Compound	Symmetry	System	Method	Remark	Result
La2Mg3Ru2	C2/m	-	r2SCAN	-	plasma frequency 2.73 eV; rms Fermi velocity 3.74 ×10⁵ m/s; resistivity times mean free path 27.4 ×10⁻¹⁶ Ω m²; lowest plasma frequency 2.18 eV; highest plasma frequency 3.04 eV; resistivity times mean free path along best axis 22.7 ×10⁻¹⁶ Ω m²
ZrMnNiAl5	I4mm	-	r2SCAN	-	mean Bader charge (Zr) 0.83 e; mean Bader charge (Mn) -1.14 e; mean Bader charge (Ni) -2.02 e; mean Bader charge (Al) 0.47 e
Ti4SnON2	P-6m2	-	r2SCAN	-	energy of formation -1.73 eV per atom
BaGd2Sc2O7	P4_2/mnm	-	HSE06	-	computed least direct gap 5.35 eV
Heusler Fe2GaV	-	-2.25% (001) biaxial strain, out-of-plane dimension fixed	PBEsol	-	lowest optical phonon at the zone centre (negative if imaginary) 230.0 cm⁻¹
CdCN2(01-12)/PbSe(110) interface	-	-	r2SCAN+rVV10	-	work of separation 0.49 J/m²; shortest distance across 2.75 Å; interface dipole 0.07 eV
B3 AlAs	-	-	derived from diffusion Monte Carlo on cohesion (with LDA's fixed nodes) and from the RPA on formation and cohesion (on r2SCAN's orbitals)	-	shortfall of the RPA's cohesive energy 0.14 eV per atom
Fr3MnO4	Imm2	-	r2SCAN+U+rVV10 shifted to the HSE06 gap	-	refractive index at long wavelengths 1.86; electronic permittivity 3.46; refractive index at 589 nm 1.90; birefringence at long wavelengths 0.011; birefringence at 589 nm 0.012; Abbe number 26
Ga3NAs2	P3m1	under biaxial strain of +2.4% in the (10-10) plane	MACE-MPA-0 (machine-learned potential)	-	lowest optical phonon at the zone centre (negative if imaginary) 55.55 cm⁻¹
Sr3Fe2O5	Cmmm	-	r2SCAN+U	-	mean electron mass 0.52 electron masses
amorphous SiN:H (35 at.% Si, 40 at.% N and 25 at.% H, density 2.062 g/cm³)	-	-	r2SCAN+rVV10	a learned potential made the glass	electronic dielectric constant 3.35; static dielectric constant 5.66
Ti5AuIn4	P4/mmm	-	r2SCAN	-	nearest neighbours (Ti–Au) 2.84 Å; nearest neighbours (In–In) 2.97 Å; nearest neighbours (Ti–Ti) 2.97 Å
tetragonal TlInTe2	I4/mcm	-	HSE06 + SOC	-	undoped conductivity over relaxation time (a, 600 K) 0.0021 ×10¹⁸ per Ω m s; undoped conductivity over relaxation time (a, 900 K) 0.054 ×10¹⁸ per Ω m s; undoped conductivity over relaxation time (c, 600 K) 0.0015 ×10¹⁸ per Ω m s; undoped conductivity over relaxation time (c, 900 K) 0.043 ×10¹⁸ per Ω m s
MgZrNiCu	F-43m	-	r2SCAN	-	energy of formation -0.22 eV per atom
Ir2Si(010)/Te(10-10) interface	-	-	r2SCAN+rVV10	this method failed a lab check: work of separation	work of separation 2.02 J/m²
TmPdAs	Pnma	n-type conduction	r2SCAN + SOC	The undoped crystal's own electrons and holes change the coefficient by 10 μV/K or more up to 10¹⁹ per cm³ at 300 K, up to 10²⁰ at 600 K and up to 10²⁰ at 900 K, and the second set's often at heavier doping and lower temperature too. Those values hang on the gap, and on giving electrons and holes the same relaxation time. r2SCAN usually makes a gap too narrow. In the DFT code and without spin-orbit coupling, HSE06 gives these bands no gap	highest power factor over relaxation time (with a coefficient of at least 100 microvolt per K, 300 K) 14 ×10¹⁰ W/(m K² s)
K(100)/Ni3Sn4(100) interface	-	-	r2SCAN+rVV10	-	work of separation 1.23 J/m²; shortest distance across 3.07 Å; contact potential -2.17 eV
cubic perovskite RbCaCl3	-	-	SCAN	-	volume 30.8 Å³ per atom
AgAsOF4	P2_1/c	-	r2SCAN	-	electrons per atom (filled shells, Ag 4d) 10; band centre from the valence band top (filled shells, Ag 4d) -0.71 eV; electrons per atom (filled shells, As 4s) 0.6; band centre from the valence band top (filled shells, As 4s) -11.08 eV; electrons per atom (filled shells, As 4p) 1.0; band centre from the valence band top (filled shells, As 4p) -7.13 eV
Cu5FeO8	F-43m	-	r2SCAN+U	-	energy of formation -0.80 eV per atom
La2RuRh3As4	P-4m2	-	r2SCAN	-	interband ε2 (3 eV) 11; interband ε2 (5 eV) 9.7
RaYbCuS3	Cmcm	-	r2SCAN	-	energy above hull 0.0 meV/atom; cohesive energy 4.52 eV/atom; density 6.53 g/cm³; formation energy with spin-orbit coupling -1.822 eV/atom
Mo2RhAl	P4/mmm	-	r2SCAN+rVV10	-	density of states within about 0.2 eV of the Fermi level 0.556 states/eV per atom; mean Fermi velocity 2.968 10⁵ m/s
Li2BeGeS4	I-42m	-	AFQMC on cohesion (against r2SCAN)	-	correction by AFQMC to the cohesive energy 0.07 eV per atom